Simulation summary

HSE run on LiHTe (Ama2, no. 40) (remark: doubtful) finished: CBM effective mass = 0.58 m_0